Computed values

When LiBiSn2O6 (R3) is calculated with DFT-PBEsol, the unit cell volume (hexagonal axes) is 377.8 Å³ and the number of atoms in the cell is 30.
We ran DFT (r2SCAN) on SrCu$_{2}$RhN$_{3}$ (Cmc2$_{1}$, No. 36) and found that its unit cell volume is 408.5 Å³ and its number of formula units Z is 4.
We ran DFT-PBEsol on CrRePt$_{6}$ (P4/mmm, No. 123) and found that its unit cell volume (8 atoms) is 118.0 Å³.
We ran DFT (r2SCAN) on CrMn3Pt12 (P4/mmm) and found that its unit-cell volume is 238.2 Å³ and its number of atoms in the cell is 16.
When K$_{3}$As$_{11}$ (Pbcn, No. 60) is calculated with r2SCAN+rVV10, the unit cell volume is 1678 Å³ and the number of atoms in the cell is 56.
When U$_{4}$ON$_{3}$ (R$\bar{3}$m, No. 166) is calculated with DFT (r2SCAN), the volume of the conventional unit cell (hexagonal axes) is 353.5 Å³ and the number of formula units Z is 3.
When Y$_{4}$ZnAl (P4/mmm, No. 123) is calculated with DFT-PBEsol, the conventional cell volume is 153.7 Å³ and the number of atoms in the cell is 6.
We ran PET-OMat-S (machine-learned potential) on VMoSiGe$_{3}$ (Cm, No. 8) and found that its volume of the conventional unit cell (24 atoms) is 351.8 Å³.
When CsNbO$_{3}$ (R3m, No. 160) is calculated with hybrid DFT (HSE06), the conventional cell volume (hexagonal axes, 15 atoms) is 230.8 Å³.
When HfTa$_{2}$C (Cmcm, No. 63) is calculated with DFT (r2SCAN), the conventional cell volume (16 atoms) is 254.5 Å³.
We ran r2SCAN+rVV10 on In$_{3}$SeBr$_{3}$ (P2$_{1}$, No. 4) and found that its volume of the unit cell (14 atoms) is 478.8 Å³.
We ran hybrid DFT (HSE06) on Ba2Sr2Ag4SbAs3 (Cm) and found that its conventional cell volume is 657.9 Å³, its number of atoms in the cell is 24 and its volume per atom is 27.41 Å³.
We ran r2SCAN+rVV10 on BiHgO$_{2}$Cl (P2$_{1}$/m, No. 11) and found that its conventional cell volume is 192.1 Å³ and its number of formula units Z is 2.
We ran PET-OMAD-S (machine-learned potential) on Ca$_{2}$V$_{2}$O$_{7}$ (C2/m, No. 12) and found that its cell volume V is 320.1 Å³ and its number of formula units Z is 2.
When GeO2 (C2/c) is calculated with DFT (r2SCAN), the unit cell volume is 630.8 Å³, the number of formula units Z is 16 and the volume per atom is 13.14 Å³.
We ran PBE+D3(BJ) on MoSeTe (Pnma, No. 62) and found that its volume of the conventional unit cell is 262.2 Å³ and its number of formula units Z is 4.
When Ti$_{2}$VW (Fm$\bar{3}$m, No. 225) is calculated with optPBE-vdW, the unit cell volume is 255.3 Å³, the number of atoms in the cell is 16 and the volume per atom is 15.96 Å³.
We ran hybrid DFT (HSE06) on RhGa2 (I4/mcm) (remark: doubtful) and found that its unit-cell volume (12 atoms) is 202.6 Å³.
When GdCoRu (Imma, No. 74) is calculated with DFT (r2SCAN), the unit cell volume (12 atoms) is 203.5 Å³.
When Nb$_{2}$O$_{5}$ (I4/m, No. 87) is calculated with DFT (r2SCAN), the unit cell volume is 903.8 Å³, the number of formula units Z is 8 and the volume per atom is 16.14 Å³.
When Cs2RbK2ReO6 (C2/m) is calculated with DFT (r2SCAN), the unit cell volume is 452.9 Å³, the number of formula units Z is 2 and the volume per atom is 18.87 Å³.
When C$_{5}$H$_{8}$O$_{4}$Se$_{3}$ (P1, No. 1) is calculated with r2SCAN+D4, the cell volume V (20 atoms) is 257.2 Å³.
We ran optB86b-vdW on joséite-B (Bi$_{4}$Te$_{2}$S) and found that its unit cell volume (hexagonal axes) is 682.3 Å³, its number of formula units Z is 3 and its volume per atom is 32.49 Å³.
We ran MACE-MPA-0 (machine-learned potential) on Sr$_{2}$VO$_{3}$ (P$\bar{3}$m1, No. 164) (remark: not the ground state) and found that its unit cell volume is 88.45 Å³ and its number of atoms in the cell is 6.